First-principles data

Formula, Space group, System, Theory, κ_ph [W/mK], Lattice contribution to thermal conductivity in the isotopically pure limit [W/mK], Lattice thermal conductivity including grain-boundary scattering (100 nm grains) [W/mK], Lattice thermal diffusivity [mm²/s], Volumetric heat capacity at constant volume [MJ/(m³ K)], Heat-capacity-weighted anharmonic phonon linewidth as a percentage of frequency
Ca6Te5, C2/m, at 600 K, r2SCAN+rVV10, 2.2, 2.2, 1.6, 1.8, 1.22, 3.8